At the r²SCAN level, Mg2Pd4Cu2B (space group I4/mmm, #139) shows an elastic shear modulus of 41.9 GPa, an E-modulus of 114 GPa, a Poisson's ratio ν of 0.37, a crystal density of 8.20 g/cm3, a bulk modulus B of 142 GPa and a universal anisotropy index A^U of 0.36.
At the r²SCAN level, BaSn2O3 (space group Imma, #74) shows an elastic shear modulus of 8.7 GPa, an E-modulus of 24.3 GPa, a Poisson's ratio ν of 0.39, a crystal density of 5.44 g/cm3, a bulk modulus B of 30.9 GPa and a universal anisotropy index A^U of 8.6.
According to r²SCAN, wurtzite-derived CdGeN2 has an elastic shear modulus of 76 GPa and an E-modulus of 196 GPa.
At the r2SCAN+rVV10 level, MgCd3Te4 (space group P-43m, #215) shows an elastic shear modulus of 13.4 GPa, an E-modulus of 36.2 GPa, a Poisson's ratio ν of 0.36, a crystal density of 5.28 g/cm3, a bulk modulus B of 41.6 GPa and a universal anisotropy index A^U of 0.97.
According to r2SCAN+U, Ca2FeAsO6 (space group P4mm, #99) has an elastic shear modulus of 50.8 GPa, an E-modulus of 131 GPa, a Poisson's ratio ν of 0.28, a crystal density of 4.25 g/cm3, a bulk modulus B of 81.0 GPa and a universal anisotropy index A^U of 1.8.
At the PBEsol level, UTi (space group Pmma, #51) shows an elastic shear modulus of 106.9 GPa and an E-modulus of 257 GPa.
At the r²SCAN level, Ca2LaRuO6 (space group P21/c, #14) shows an elastic shear modulus of 54.6 GPa, an E-modulus of 144 GPa, a Poisson's ratio ν of 0.32, a crystal density of 5.08 g/cm3, a bulk modulus B of 132 GPa and a universal anisotropy index A^U of 0.47.
According to r²SCAN, In14WN16 (space group Pmn21, #31) has an elastic shear modulus of 50 GPa and an E-modulus of 134 GPa.
At the r²SCAN level, Fe8Ir (space group R-3, #148) shows an elastic shear modulus of 64 GPa and an E-modulus of 172 GPa.
At the r²SCAN level, MoPt2 (space group Immm, #71) shows an elastic shear modulus of 146 GPa, an E-modulus of 375 GPa, a Poisson's ratio ν of 0.29, a crystal density of 17.8 g/cm3, a bulk modulus B of 296 GPa and a universal anisotropy index A^U of 0.49.
According to r²SCAN, Sc3MnNi2 (space group P4/mmm, #123) has an elastic shear modulus of 47.0 GPa, an E-modulus of 120 GPa, a Poisson's ratio ν of 0.28, a crystal density of 5.05 g/cm3, a bulk modulus B of 88.4 GPa and a universal anisotropy index A^U of 0.15.
According to r²SCAN, Ca2HgSn (space group Fm-3m, #225) has an elastic shear modulus of 31 GPa and an E-modulus of 74 GPa.
At the r²SCAN level, SbO2F (space group Cc) shows an elastic shear modulus of 68 GPa and an E-modulus of 155 GPa.
According to r²SCAN, Sr4N2F5 (space group Immm) has an elastic shear modulus of 30.2 GPa, an E-modulus of 78.2 GPa, a Poisson's ratio ν of 0.29, a crystal density of 4.12 g/cm3, a bulk modulus B of 63.1 GPa and a universal anisotropy index A^U of 0.45.
At the r²SCAN level, Fe3GaIr2O9 (space group P63/mcm, #193) shows an elastic shear modulus of 78 GPa and an E-modulus of 207 GPa.
At the r²SCAN level, Ti2Sn (space group P-62m) shows an elastic shear modulus of 42 GPa and an E-modulus of 112 GPa.
According to r²SCAN, Hf6CoCu (space group I4/mmm, #139) has an elastic shear modulus of 63.7 GPa, an E-modulus of 162 GPa, a Poisson's ratio ν of 0.27, a crystal density of 12.9 g/cm3, a bulk modulus B of 119 GPa and a universal anisotropy index A^U of 0.23.
At the r²SCAN level, ScPdGe (space group P-62m, #189) shows an elastic shear modulus of 61 GPa and an E-modulus of 159 GPa.
According to r²SCAN, LaRhSn2 (space group Cmcm) has an elastic shear modulus of 34.2 GPa, an E-modulus of 91.2 GPa, a Poisson's ratio ν of 0.33, a crystal density of 8.17 g/cm3, a bulk modulus B of 90.7 GPa and a universal anisotropy index A^U of 1.6.
At the r2SCAN+rVV10 level, Ba2ScHfSe6 (space group Fm-3m, #225) shows an elastic shear modulus of 30.0 GPa, an E-modulus of 77.6 GPa, a Poisson's ratio ν of 0.29, a crystal density of 5.74 g/cm3, a bulk modulus B of 62.2 GPa and a universal anisotropy index A^U of 0.69.
According to r²SCAN, MgAlVO4 (space group P4122) has an elastic shear modulus of 90 GPa and an E-modulus of 234 GPa.
According to r2SCAN+rVV10, AgNTe2 (space group Cmmm, #65) has an elastic shear modulus of 6.1 GPa, an E-modulus of 15.8 GPa, a Poisson's ratio ν of 0.29, a crystal density of 5.15 g/cm3, a bulk modulus B of 8.3 GPa and a universal anisotropy index A^U of 12.
At the r²SCAN level, Hf2MoIn (space group P4/mmm, #123) shows an elastic shear modulus of 61 GPa and an E-modulus of 158 GPa.
According to r²SCAN, Mn5Ga3Ge2 (space group Cmcm) has an elastic shear modulus of 50.7 GPa, an E-modulus of 120 GPa, a Poisson's ratio ν of 0.18, a crystal density of 6.84 g/cm3, a bulk modulus B of 61.7 GPa and a universal anisotropy index A^U of 0.31.
At the r²SCAN level, ScGa2AlO6 (space group C2/c, #15) shows an elastic shear modulus of 83.6 GPa, an E-modulus of 218 GPa, a Poisson's ratio ν of 0.30, a crystal density of 4.75 g/cm3, a bulk modulus B of 181 GPa and a universal anisotropy index A^U of 0.64.
According to r²SCAN, Ba6Sr2Au (space group Fm-3m, #225) has an elastic shear modulus of 4.8 GPa, an E-modulus of 12.4 GPa, a Poisson's ratio ν of 0.29, a crystal density of 3.68 g/cm3, a bulk modulus B of 9.9 GPa and a universal anisotropy index A^U of 2.0.
At the r²SCAN level, LaAu2Al2 (space group I4/mmm, #139) shows an elastic shear modulus of 36.9 GPa, an E-modulus of 98.7 GPa, a Poisson's ratio ν of 0.34, a crystal density of 9.27 g/cm3, a bulk modulus B of 102 GPa and a universal anisotropy index A^U of 0.73.
According to r²SCAN, Ni3RhGa4 (space group R3, #146) has an elastic shear modulus of 55.0 GPa, an E-modulus of 149 GPa, a Poisson's ratio ν of 0.35, a crystal density of 9.07 g/cm3, a bulk modulus B of 169 GPa and a universal anisotropy index A^U of 0.04.
At the r²SCAN level, Sr3WN3 (space group P63/m, #176) shows an elastic shear modulus of 33 GPa and an E-modulus of 84 GPa.
At the r²SCAN level, LiScIrAs (space group F-43m, #216) shows an elastic shear modulus of 56 GPa and an E-modulus of 147 GPa.
At the r2SCAN+rVV10 level, CdBi2 (space group I4122) shows an elastic shear modulus of 8.2 GPa, an E-modulus of 22.7 GPa, a Poisson's ratio ν of 0.38, a crystal density of 8.64 g/cm3 and a bulk modulus B of 31.9 GPa.
At the r²SCAN level, Pd3Zn3Al (space group R-3m) shows an elastic shear modulus of 39.5 GPa, an E-modulus of 108 GPa, a Poisson's ratio ν of 0.37, a crystal density of 8.37 g/cm3, a bulk modulus B of 136 GPa and a universal anisotropy index A^U of 4.5.